Task: estimate the DFT-PBEsol result for Li4CaAs2 in R-3m.
Answer: lowest q = 0 optical phonon frequency ν_opt (minus sign if imaginary) 93.47 cm^-1, ε∞ (isotropic average) 8.713, average lattice thermal conductivity at 300 K 2.700 W/(m K), κ_lat ⊥ c at 300 K 2.993 W/(m K), c-axis lattice thermal conductivity at 300 K 2.115 W/(m K) and average lattice thermal conductivity of the isotopically pure crystal at 300 K 2.716 W/(m K)

Task: estimate the PET-MAD-S 1.6 (machine-learned potential) result for TiVC in I-42d.
Answer: lowest q = 0 optical phonon frequency ν_opt (minus sign if imaginary) 75.15 cm^-1